Q: What does r²SCAN give for Ca2LaYIn4Si4 (C2/m)?
A: The unit cell volume is 600.2 Å³, the number of formula units Z is 2 and the volume per atom is 25.01 Å³.

Q: What does PET-MAD-S 1.6 (machine-learned potential) give for NbTaMg₄N₆ (Cm, no. 8)?
A: The unit cell volume is 317.9 Å³ and the number of atoms in the cell is 24.

Task: estimate the PET-OMAD-S (machine-learned potential) result for 2H-AuAlO2 (P63/mmc).
Answer: unit cell volume (8 atoms) 88.46 Å³

Task: estimate the r2SCAN+U result for Tc₃Mo₂ThO₁₄ (R3̄m, no. 166).
Answer: unit cell volume (hexagonal axes, Z = 3) 936.0 Å³

Task: estimate the r²SCAN result for UNiSe₃ (Pnma, no. 62).
Answer: unit cell volume (Z = 4) 427.4 Å³

Q: What does LDA give for diamond cubic Sn?
A: The unit cell volume is 268.8 Å³ and the number of atoms in the cell is 8.

Task: estimate the PBEsol result for PbF₂ (P4₂/mnm, no. 136).
Answer: unit cell volume 121.3 Å³, number of atoms in the cell 6 and volume per atom 20.22 Å³

Q: What does r²SCAN give for LiBeGe14Bi (F-43m)?
A: The unit cell volume (68 atoms) is 1512 Å³.